GGA-PBEsol predicts that ordered In$_{0.5}$Al$_{0.5}$N in #166 has a unit cell volume (hexagonal axes) of 124.8 Å³ and a number of atoms in the cell of 12.

r²SCAN gives MgAl2O4 in P21/c a conventional cell volume of 653.0 Å³ and a number of atoms in the cell of 56.

PET-MAD-S 1.6 (machine-learned potential) predicts that rock-salt indium(III) nitride has a cell volume V (8 atoms) of 100.7 Å³ and a volume per atom of 12.59 Å³.

PET-OMAD-S (machine-learned potential) gives wurtzite silicon carbide a volume of the conventional unit cell of 41.43 Å³ and a number of formula units Z of 2.

GGA-PBEsol gives AgNiCu2 in Pmm2 a conventional cell volume of 49.69 Å³ and a number of formula units Z of 1.

r²SCAN predicts that Ca3Mg2Ni13 in R-3m has a cell volume (hexagonal axes, 54 atoms) of 740.9 Å³.

r²SCAN+rVV10 gives Sr2SeI2 in P-3m1 a conventional cell volume of 193.2 Å³ and a number of formula units Z of 1.

GGA-PBE predicts that B$_4$C$_4$LaY in #83 has a volume of the unit cell of 110.2 Å³ and a number of formula units Z of 1.

GGA-PBEsol gives BaFeAsO6 in P312 (remark: not the ground state) a unit-cell volume (9 atoms) of 120.1 Å³.

MACE-MPA-0 (machine-learned potential) predicts that PtCo2NiB4 in Pm has a cell volume of 69.32 Å³ and a number of atoms in the cell of 8.

r²SCAN gives kotulskite (PdTe) in P63/mmc a volume of the unit cell (4 atoms) of 86.98 Å³.

GGA-PBEsol predicts that HfOZr$_2$ in #65 has a unit cell volume (Z = 2) of 136.1 Å³ and a volume per atom of 17.01 Å³.

r²SCAN gives Be$_2$Tc in #189 a unit cell volume (Z = 3) of 97.74 Å³.

GGA-PBE predicts that BaCrSe$_2$ in #63 has a unit cell volume (Z = 4) of 459.5 Å³.

GGA-PBEsol gives AgB$_2$LiS$_4$ in #82 a unit cell volume of 242.0 Å³ and a number of atoms in the cell of 16.

MACE-MPA-0 (machine-learned potential) predicts that MnRhS$_4$ in #14 has a volume of the unit cell of 175.7 Å³, a number of atoms in the cell of 12 and a volume per atom of 14.64 Å³.